DFT results

| Crystal | Symmetry | Theory | Result |
|---|---|---|---|
| Ag2CoBr4 | I-42m | r²SCAN | unit cell volume 429.2 Å³; number of atoms in the cell 14 |
| Ta2TiC3 | Immm, No. 71 | r²SCAN | unit-cell volume 130.1 Å³; number of atoms in the cell 12 |
| delta-TiN | - | PET-MAD-S 1.6 (machine-learned potential) | unit cell volume 76.33 Å³; number of formula units Z 4; volume per atom 9.542 Å³ |
| AgCuSb2Te2S2 | Pmn2_1, No. 31 | vdW-DF3-opt2 | unit cell volume (16 atoms) 423.4 Å³; volume per atom 26.46 Å³ |
| SrCuGe | I4_1md, No. 109 | MS0 | cell volume (Z = 4) 273.7 Å³ |
| Si7C | P-43m | Tersoff (force field) | volume of the conventional unit cell (Z = 1) 135.7 Å³ |
| Pd2S3 | R-3m, No. 166 | rVV10 | unit cell volume (hexagonal axes, 15 atoms) 263.8 Å³ |
| Cr2MnPt9 | P4/mmm, No. 123 | r²SCAN | unit-cell volume 178.4 Å³; number of formula units Z 1 |